First-principles data

MgSnN₂ (space group Pna2₁), N vacancy defect (Vac_N), at (0.09, 0.13, 0.38), Wyckoff 4a | DD-RSH-CAM | transition level ε(+3/+2) measured from the VBM: 0.41 eV | transition level ε(+3/+2) measured down from the CBM: 2.29 eV | transition level ε(+2/+1) measured from the VBM: 0.53 eV | transition level ε(+2/+1) measured down from the CBM: 2.18 eV | transition level ε(+1/0) measured from the VBM: 2.66 eV | transition level ε(+1/0) measured down from the CBM: 0.05 eV
TmPtSb (space group F-43m), Se-on-Sb substitution (Se_Sb) | DD-RSH-CAM (remark: further charges may be stable; 4f levels left out) | transition level ε(+1/0) measured from the VBM: 0.62 eV | transition level ε(+1/0) measured down from the CBM: 0.00 eV
Bi₂PdZrO₆ (space group C2), Pd-on-Bi antisite defect (Pd_Bi) | r²SCAN with HSE06 band edges | transition level ε(-1/-2) measured from the VBM: 1.01 eV | transition level ε(-1/-2) measured down from the CBM: 1.61 eV | transition level ε(-2/-3) measured from the VBM: 2.09 eV | transition level ε(-2/-3) measured down from the CBM: 0.53 eV
Ag₄HgGe₂S₇ (space group Cc), F-on-S substitution (F_S), at (0.39, 0.19, 0.61), Wyckoff 4a | HSE06 (remark: further charges may be stable) | transition level ε(+1/-1) measured from the VBM: 1.58 eV | transition level ε(+1/-1) measured down from the CBM: 0.04 eV